monoclinic Ni2PdPt6 (C2/m, no. 12) | r2SCAN | plasma energy ħω_p 6.03 eV | root-mean-square Fermi velocity 5.10 ×10⁵ m/s | product of electrical resistivity ρ and carrier mean free path λ 7.74 ×10⁻¹⁶ Ω m² | min. plasma freq. 3.73 eV | maximum plasma frequency 7.34 eV | product of resistivity and electron mean free path along the most favourable axis 5.36 ×10⁻¹⁶ Ω m²
MgPt5P (P4/mmm), (001) surface, ending in half a plane of P over 2 Pt | r2SCAN | directionally averaged tensile surface stress 0.7 N/m
monoclinic Cu2ZrS3 (P21/m, no. 11) | r2SCAN+rVV10 | average electron effective mass 0.88 m_0
orthorhombic CuGeO3, double counting: following, bands: r2scan, kelvin: 600 | r2SCAN+DMFT at 600 K | smaller of the magnetic-ion shares of the valence and conduction band edge states in DMFT, taken as 0 when no gap exists or a wide band sets it 47 %
tetragonal AgCd2AlO4 (I-42m, no. 121), magnesium dopant on an aluminum site | r2SCAN with HSE06 band edges (remark: further charges may be stable) | acceptor ionization energy (-/0) 0.95 eV | acceptor level (-/0) below E_c 0.41 eV
cubic Sr21In8Pb7 (1 0 0) (Fm-3m, no. 225), terminated by 4 Sr over 4 Sr and 4 In and, on the other side, terminated by Sr5Pb5 over 4 Sr | r2SCAN | average surface formation energy 0.59 J/m² | tensile surface stress averaged over both faces and all in-plane directions 0.0 N/m
monoclinic CaAu3Sn2 (C2/m, no. 12) | r2SCAN (remark: metallic, and in good metals electrons carry most of the heat) | B/G ratio 4.77 | speed of longitudinal sound waves 3.04 km/s | transverse wave speed c_T 1.23 km/s | mean sound velocity v_m 1.39 km/s | Θ_D 148 K | κ_min 0.39 W/mK
trigonal InAl5AsSb5 (P3m1, no. 156) | HSE06 | lowest ω_opt(Γ) (< 0 if imaginary) 32.76 cm^-1